First-principles data

compound  method  remark  result
Pt-substituted Cu10Sn3 (8 of 20 Cu sites)  r2SCAN  it fails the test of stability  volume change on forming from the elements -7.85 %; heat of formation -0.2536 eV/atom; energy above competing phases 0.1041 eV/atom
NiAl phase  r2SCAN  -  volume change on forming from the elements -11.2 %; heat of formation -130.6 kJ/mol; energy above competing phases -11.0 kJ/mol
NiGa with Au on 2 of 10 Ni sites and Sn on 1 of 10 Ga sites  r2SCAN  it fails the test of stability  volume change on forming from the elements -14.5 %; heat of formation -0.225 eV/atom; energy above competing phases 0.15 eV/atom
PdIn phase  r2SCAN  -  volume change on forming from the elements -15.4 %; heat of formation -110.6 kJ/mol; energy above competing phases 0.132 kJ/mol; Young's modulus 91.4 GPa; bulk modulus 134 GPa; shear modulus 33 GPa
Pt3In2 with 5 of 12 Pt atoms replaced by Cu and 2 of 8 In atoms by Zn  r2SCAN  it fails the test of stability  volume change on forming from the elements -1.68 %; heat of formation -0.383 eV/atom; energy above competing phases 0.079 eV/atom
Cu10Sb3 phase  r2SCAN  -  volume change on forming from the elements -11.7 %; heat of formation 108.0 kJ/mol; energy above competing phases 108 kJ/mol
Pd13Ga5 phase  r2SCAN  -  volume change on forming from the elements -9.01 %; heat of formation -985 kJ/mol; energy above competing phases -7.6 kJ/mol; Young's modulus 144 GPa; bulk modulus 169 GPa; shear modulus 53 GPa
CuAl phase  r2SCAN  -  volume change on forming from the elements 0.08 %; heat of formation -46.00 kJ/mol; energy above competing phases -6.32 kJ/mol
NiSn with Cu on 5 of 10 Ni sites and Sb on 5 of 10 Sn sites  r2SCAN  -  volume change on forming from the elements -11.65 %; heat of formation -0.1649 eV/atom; energy above competing phases -0.0107 eV/atom
CuGa2 with 3 of 7 Cu atoms replaced by Ag and 7 of 14 Ga atoms by Zn  r2SCAN  it fails the test of stability  volume change on forming from the elements -3.21 %; heat of formation 0.00235 eV/atom; energy above competing phases 0.067 eV/atom
Ni3In7 with 2 of 6 Ni atoms replaced by Ag and 7 of 14 In atoms by Al  r2SCAN  it fails the test of stability  volume change on forming from the elements -2.87 %; heat of formation -0.1628 eV/atom; energy above competing phases 0.1726 eV/atom
PdBi2  r2SCAN  -  volume change on forming from the elements -13.1 %; heat of formation -57.9 kJ/mol; energy above competing phases 0.99 kJ/mol; Young's modulus 53.4 GPa; bulk modulus 57 GPa; shear modulus 20 GPa